[DFT (PBE)] ordered AgBr0.75Cl0.25 (Pm-3m, cubic): static εr = 21.3
[r²SCAN+rVV10] ZnC4O4 (I-4): static εr = 6.8